Calculated properties

NiRhCu2 in P4mm | r2SCAN meta-GGA | unit cell volume: 47.76 Å³ | number of formula units Z: 1
In₂GaAlSb₄ in I-4 | PET-MAD-S 1.6 (machine-learned potential) | unit cell volume: 511.3 Å³ | number of atoms in the cell: 16
SrPd5P2 in Immm | r2SCAN meta-GGA | volume of the unit cell: 273.0 Å³ | number of atoms in the cell: 16
AgCuHgSnTe₄ in I-4 | r2SCAN+rVV10 | conventional cell volume (Z = 2): 504.2 Å³ | volume per atom: 31.51 Å³
Mg2V2O7 in C2/m | DFT (PBEsol) | unit cell volume (22 atoms): 265.0 Å³
KWO3 in Pm-3m | DFT (PBE) | volume of the conventional unit cell: 61.95 Å³ | number of atoms in the cell: 5
Ti₂Cu₂Be₁₅ in R-3m | r2SCAN meta-GGA | cell volume (hexagonal axes): 522.7 Å³ | number of atoms in the cell: 57 | volume per atom: 9.170 Å³
RuPdSb in F-43m | DFT (PBEsol) | conventional cell volume (12 atoms): 218.1 Å³
CaLaCo in C2/m | r2SCAN+rVV10 | unit cell volume: 353.9 Å³ | number of formula units Z: 4 | volume per atom: 29.49 Å³
CaScGa in P4/nmm | HSE12s+SOC | unit cell volume: 161.3 Å³ | number of formula units Z: 2 | volume per atom: 26.88 Å³
Sn in Cmcm | PET-OMAD-S (machine-learned potential) | unit cell volume (24 atoms): 903.2 Å³ | volume per atom: 37.63 Å³
Fe₄N in R-3m | DFT (PBEsol) | unit-cell volume (hexagonal axes): 145.9 Å³ | number of atoms in the cell: 15 | volume per atom: 9.724 Å³
Hf₃Zr₆N in Cmc2₁ | r2SCAN meta-GGA | unit cell volume (Z = 4): 846.8 Å³ | volume per atom: 21.17 Å³
CuAg₂SnTe₄ in I-42m | SevenNet-l3i5 (machine-learned potential) | cell volume: 512.6 Å³ | number of formula units Z: 2
La2Ir3PtGe4 in P-4m2 | r2SCAN meta-GGA | cell volume V: 188.6 Å³ | number of formula units Z: 1 | volume per atom: 18.86 Å³
Ti₄NbVSi₄ in P4/m | rMS-RPBEl | unit cell volume: 150.7 Å³ | number of atoms in the cell: 10
WTiS₂Se₂ in P3m1 | GFN1-xTB (tight binding) (remark: doubtful: it relaxed to a cell whose proportions differ from the given one's by over 8%) | cell volume V: 104.4 Å³ | number of formula units Z: 1 | volume per atom: 17.40 Å³
Cu₂AuSiS₄ in I-42m | r2SCAN meta-GGA | volume of the unit cell: 296.5 Å³ | number of formula units Z: 2 | volume per atom: 18.53 Å³
In2Ga3As2N3 in C2 | DFT (PBEsol) | unit-cell volume: 336.9 Å³ | number of formula units Z: 2
HgMg₂S₂Se in R3m | DFT-LDA | conventional cell volume (hexagonal axes): 438.1 Å³ | number of formula units Z: 3 | volume per atom: 24.34 Å³
KNaMn₂O₄ in P2₁/m | r2SCAN+U+rVV10 | volume of the conventional unit cell: 197.6 Å³ | number of atoms in the cell: 16
BaPt₂BiSb in P2₁/m | r2SCAN meta-GGA | unit cell volume (Z = 2): 252.6 Å³
La₂Ag₃In in Fmmm | r2SCAN meta-GGA | unit cell volume (Z = 8): 1212 Å³
Ag₂Cu₃InSn₂ in Pm | r2SCAN meta-GGA | unit cell volume: 144.0 Å³ | number of formula units Z: 1